DFT results

Crystal  Symmetry  Functional  Remark  Result
4H-Ge  -  rSCAN  -  conventional cell volume (8 atoms) 183.7 Å³
Pb$_{2}$SBr$_{2}$  R$\bar{3}$m, #166  rev-vdW-DF2  doubtful: it relaxed to a cell whose proportions differ from the given one's by over 8%  unit cell volume (hexagonal axes) 473.6 Å³; number of atoms in the cell 15; volume per atom 31.57 Å³
Al$_{3}$GaO$_{6}$  R3, #146  r²SCAN  -  unit-cell volume (hexagonal axes) 263.4 Å³; number of formula units Z 3; volume per atom 8.779 Å³
Ca2MgIrO6  C2/m  r²SCAN  -  unit cell volume (20 atoms) 230.4 Å³
Sn$_{2}$SeO$_{3}$  R$\bar{3}$m, #166  r²SCAN  -  cell volume (hexagonal axes, 36 atoms) 615.8 Å³
CuAu-ordered Ga$_{2}$AsP  P$\bar{4}$m2, #115  PET-OMAD-S (machine-learned potential)  -  unit cell volume 85.48 Å³; number of formula units Z 1
Sc$_{2}$Ag$_{2}$TeSe$_{3}$  Fmm2, #42  r²SCAN  -  cell volume V 929.7 Å³; number of formula units Z 4; volume per atom 29.05 Å³
AlFeSc$_{2}$Si  C2/m, #12  r²SCAN  -  unit-cell volume 351.2 Å³; number of atoms in the cell 20
MgCd$_{2}$STe$_{2}$  Imm2, #44  GGA-PBEsol  -  volume of the unit cell (12 atoms) 361.3 Å³
purple plague (Al$_{2}$Au)  -  GGA-PBEsol  -  conventional cell volume (12 atoms) 217.2 Å³; volume per atom 18.10 Å³
MgSrS$_{2}$  P4/mmm, #123  LDA  -  unit cell volume 89.01 Å³; number of atoms in the cell 4
K$_{2}$P$_{3}$  Fddd, #70  r2SCAN+rVV10  -  volume of the conventional unit cell (Z = 16) 2242 Å³
CoPaGe  Pnma, #62  r²SCAN  -  unit cell volume 220.0 Å³; number of atoms in the cell 12
Al$_{3}$Ga$_{2}$Sc$_{3}$P$_{8}$  Cmm2, #35  GGA-PBEsol  -  unit cell volume (Z = 2) 710.5 Å³; volume per atom 22.20 Å³
CuAl2-type In$_{2}$Ag  -  LDA  -  unit cell volume 252.0 Å³; number of atoms in the cell 12
half-Heusler RhTiSb  -  LDA  -  unit cell volume (Z = 4) 218.5 Å³; volume per atom 18.21 Å³
Y$_{2}$O$_{3}$  R$\bar{3}$c, #167  r²SCAN  -  cell volume (hexagonal axes, Z = 6) 436.8 Å³
In$_{4}$Se$_{3}$S  Pm, #6  r2SCAN+D3(BJ)  -  unit cell volume 460.7 Å³; number of formula units Z 2
ZnRh$_{2}$Ir  I4/mmm, #139  optPBE-vdW  -  volume of the unit cell 113.8 Å³; number of formula units Z 2
WHfO$_{4}$  P4/mmm, #123  GGA-PBEsol  -  volume of the unit cell 60.90 Å³; number of formula units Z 1; volume per atom 10.15 Å³
double perovskite WZnSr$_{2}$O$_{6}$  P2$_{1}$/c, #14  r²SCAN  -  volume of the conventional unit cell 250.0 Å³; number of formula units Z 2; volume per atom 12.50 Å³
Zn2AsI  P-6m2  GGA-PBEsol  -  unit cell volume (Z = 1) 86.77 Å³
Cr$_{5}$Ge$_{3}$  I4/mcm, #140  PET-OMat (a learned potential that was trained on PBE), at its own relaxed structure and not DFT's  -  conventional cell volume 422.4 Å³; number of atoms in the cell 32
NaLaTe2  R-3m  r²SCAN  -  conventional cell volume (hexagonal axes, Z = 3) 419.4 Å³
Hf$_{3}$SiO  Cmcm, #63  MACE-MPA-0 (machine-learned potential)  -  cell volume V (Z = 4) 317.3 Å³; volume per atom 15.87 Å³
Ga$_{35}$FeN$_{36}$  P3m1, #156  r²SCAN  -  unit cell volume 819.4 Å³; number of atoms in the cell 72
SnCu$_{4}$GeS$_{6}$  Cm, #8  optPBE-vdW  -  unit cell volume 482.8 Å³; number of formula units Z 2
Sn$_{3}$P$_{4}$  P6$_{3}$/m, #176  LDA  -  cell volume V 389.9 Å³; number of atoms in the cell 14; volume per atom 27.85 Å³
ZnBe$_{2}$Nb$_{2}$  P4/mbm, #127  r²SCAN  -  unit-cell volume (10 atoms) 131.7 Å³
CaMg2Au2Ga2  R-3m  r²SCAN  -  cell volume V (hexagonal axes) 431.6 Å³; number of atoms in the cell 21; volume per atom 20.55 Å³
GaCuAu  P3m1, #156  r2SCAN-L  -  unit cell volume 46.23 Å³; number of formula units Z 1
CuMnF4  C2/m  GGA-PBE  -  unit cell volume (Z = 2) 152.6 Å³; volume per atom 12.72 Å³